crystal & space group & functional & lightness (L*) & a* value & colour coordinate b* & CIELAB chroma C* \\
\hline
AcAg$_{2}$Zn$_{3}$ & P6/mmm & DFT-r2SCAN & 82 & -1 & -3 & 3 \\
Al$_{5}$CrZr & P4/mmm & DFT-r2SCAN & 74 & 0.00 & -1 & 1 \\
AlCaMg$_{6}$ & Amm2 & DFT-r2SCAN & 94 & 0.00 & 2 & 2 \\
Ca2Ru3RhSi4 & P-4m2 & DFT-r2SCAN & 74 & -2 & 4 & 5 \\